Simulation summary

We ran r²SCAN on Ca<sub>2</sub>GeB<sub>2</sub>O<sub>7</sub> in P-42<sub>1</sub>m (at T = 600 K) and found that its upper cut-off frequency enclosing 50% of the integrated spectral thermal conductivity κ(ω) for 100 nm grains is 94 cm^-1 and its upper cut-off frequency enclosing 90% of the integrated spectral thermal conductivity κ(ω) for 100 nm grains is 260 cm^-1.